Computed values

crystal, symmetry, theory, result
AlBAsSb, R3m, GGA-PBE, cell volume V (hexagonal axes) 258.9 Å³; number of atoms in the cell 12
ordered Hf0.25Ti0.75S2, R-3m, r²SCAN, "cell volume V (hexagonal axes, 36 atoms) 738.6 Å³; volume per atom 20.52 Å³"
Sr3Ga3Al2, Cmcm, r²SCAN, cell volume V 823.0 Å³; number of atoms in the cell 32
GaGeTe3, P2_1/m, GGA-PBEsol, cell volume V (Z = 2) 282.4 Å³; volume per atom 28.24 Å³
MgCr2S4, Fd-3m, r²SCAN, cell volume V (Z = 8) 1054 Å³
Tl2Ti2O7, Fd-3m, r2SCAN+rVV10, cell volume V 1032 Å³; number of formula units Z 8
Sn2Ge7Si3, P3m1, vdW-DF3-opt2, cell volume V 291.5 Å³; number of formula units Z 1; volume per atom 24.29 Å³
stannite Cu2CdSiTe4, I-42m, r²SCAN, cell volume V (16 atoms) 448.0 Å³; volume per atom 28.00 Å³
NaMgP, P4/nmm, HSE, cell volume V (Z = 2) 127.7 Å³
Cu2HgSnSe2Te2, Fmm2, r²SCAN, cell volume V (32 atoms) 878.3 Å³
ScSn2NbO6, R3m, GGA-PBEsol, cell volume V (hexagonal axes) 408.6 Å³; number of atoms in the cell 30; volume per atom 13.62 Å³
HgCd4Se2Te3, R3m, SevenNet-0 (machine-learned potential), "cell volume V (hexagonal axes, 30 atoms) 1016 Å³"
Sr2YFe3O9, P-3m1, r²SCAN, cell volume V 167.0 Å³; number of atoms in the cell 15; volume per atom 11.14 Å³
CoPd, Pmmm, PET-OMat-S (machine-learned potential), cell volume V (6 atoms) 79.67 Å³
AlGaSe5, I-4, r²SCAN, cell volume V 354.0 Å³; number of formula units Z 2; volume per atom 25.28 Å³
(H3O)MgAlF6, Ima2, r2SCAN+rVV10, cell volume V (48 atoms) 491.0 Å³